Within SevenNet-l3i5 (machine-learned potential), Sn₂Fe₃Cr₃ (Amm2) is found to have a unit-cell volume (Z = 2) of 219.6 Å³ and a volume per atom of 13.73 Å³.

Within DFT-HSE06, AlNiIrMn (Pmmm) (remark: doubtful: it relaxed to a cell whose proportions differ from the given one's by over 8%) is found to have a unit cell volume (Z = 1) of 53.06 Å³ and a volume per atom of 13.27 Å³.